Simulation summary

SevenNet-l3i5 (machine-learned potential) run on Ca2Cu3Ga in R-3m finished: mean atomic volume = 18.2 A^3/atom
r²SCAN run on Sc3IrGa5 in Amm2 finished: average interband dielectric loss factor ε″ over the 800–2500 nm band = 28
r²SCAN run on Y2ZnS in Cmcm finished: real part ε1 of the complex permittivity for 633 nm light = -7.4, imaginary part of the dielectric function at 633 nm = 8.6
r²SCAN run on HfTa4W in C2/m finished: 5d-projected electron count per Hf site in the occupied bands = 3.1, barycentre of the filled part of the Hf 5d band referenced to the Fermi energy = -1.73 eV, 5d-projected electron count per Ta site in the occupied bands = 4.0, barycentre of the filled part of the Ta 5d band referenced to the Fermi energy = -1.85 eV, 5d-projected electron count per W site in the occupied bands = 5.0, barycentre of the filled part of the W 5d band referenced to the Fermi energy = -2.03 eV